{"compound": "CsKPdI₃Cl", "space_group": "Pm", "method": "HISS", "cell volume (Z = 1) [Å³]": 302.4}